Computed values

Within DD-r2SCANH, ZrRuBr6 (space group P31m) is found to have a theoretical smallest valence-to-conduction band gap at the same k-point of 3.538 eV.

In experiments on unstrained Ga2Se3 (β, Cc), the band gap is 1.98 eV (300 K, electrical). beta-Ga2Se3 (space group Cc) (+3% biaxial strain in the (010) plane) was studied in PBEsol+D3, where its theoretical smallest valence-to-conduction band gap at the same k-point equals 0.932 eV.

ZnCd2S2Se (space group P1) was studied in hybrid DFT (HSE06), where its theoretical smallest valence-to-conduction band gap at the same k-point equals 1.596 eV.

AsSO3F (space group P21/m) was studied in GW (G₀W₀@HSE06), where its theoretical smallest valence-to-conduction band gap at the same k-point equals 7.146 eV.

Within DFT (LDA), K2B2ZrO6 (space group R-3m) is found to have a theoretical smallest valence-to-conduction band gap at the same k-point of 3.463 eV.

Within DFT (LDA), KO3Br (space group P21/m) is found to have a theoretical smallest valence-to-conduction band gap at the same k-point of 4.186 eV.

A nanosheet of WSeTe (space group Pmmn) (1 layer) was studied in hybrid DFT (HSE06), where its theoretical smallest valence-to-conduction band gap at the same k-point equals 1.647 eV.

ZnIn2ZrN4 (space group I-4) was studied in PBEsol0, where its theoretical smallest valence-to-conduction band gap at the same k-point equals 3.599 eV, its Voigt–Reuss–Hill shear modulus equals 54.01 GPa, its modulus of elasticity (Hill average) equals 145.4 GPa, its second-order elastic constant C11 equals 201.7 GPa, its second-order elastic constant C12 equals 138.8 GPa and its second-order elastic constant C13 equals 137.1 GPa.

AsTe2 (space group C2/m) was studied in r2SCAN+D3(BJ), where its theoretical smallest valence-to-conduction band gap at the same k-point equals 0.192 eV.

Pb6Cd4Se4TeS5 (space group Pm) was studied in TPSS, where its theoretical smallest valence-to-conduction band gap at the same k-point equals 0.619 eV.

SrThBr6 (space group R-3) (-2% biaxial strain in the (0001) plane) was studied in B1WC, where its theoretical smallest valence-to-conduction band gap at the same k-point equals 5.541 eV.

Within QSGW, CsAgC2 (space group P4/mmm) is found to have a theoretical smallest valence-to-conduction band gap at the same k-point of 5.335 eV.

C8H14O4 (space group P1) (-0.5% biaxial strain in the (010) plane) was studied in r2SCAN0 (remark: doubtful: the cell may not be fully relaxed), where its theoretical smallest valence-to-conduction band gap at the same k-point equals 7.998 eV.

When Mg2GeSe4 (orthorhombic, Pnma) is measured, the band gap is 2.02 eV (single crystal). Mg2GeSe4 (space group I-42m) was studied in r2SCAN+SOC, where its theoretical smallest valence-to-conduction band gap at the same k-point equals 2.652 eV.

Within rVV10, AlBr2I (space group P-1) (at 6 GPa) is found to have a theoretical smallest valence-to-conduction band gap at the same k-point of 2.671 eV.

Na2AuGaF6 (space group C2/m) was studied in GLLB-SC, where its theoretical smallest valence-to-conduction band gap at the same k-point equals 5.713 eV.